DFT results

## Sr4GeBr4 (space group C2/m)
AFQMC on cohesion (against r2SCAN) results
AFQMC correction to the cohesive energy: -0.03 eV per atom